Simulation summary

Formula; Space group; Case; Method; Remark; Result
Cd0.938Pd0.062Se; P63mc; random alloy; HSE06; -; calculated E_g 0.80 eV
YZn3InO6; R3m, No. 160; -; r2SCAN; -; "lowest Γ-point phonon frequency excluding acoustic modes (imaginary reported as negative) 50.73 1/cm; ε_∞ (isotropic average) 4.316; mean long-wavelength refractive index 2.078"
Rb2NaTaSe4; Fddd, No. 70; -; r2SCAN+rVV10; -; "shortest Ta–Se distance 2.40 Å; shortest Na–Se distance 2.75 Å; shortest Rb–Se distance 3.61 Å"
BaLaV2O5; P4/mmm; -; MS1; doubtful: it includes the strain energy of another functional's geometry; ΔH_f -2.83 eV per atom